hexagonal Cs2PbNiBr6 [No. 187]; r²SCAN; unit cell volume 730.2 Å³; number of formula units Z 2; volume per atom 36.51 Å³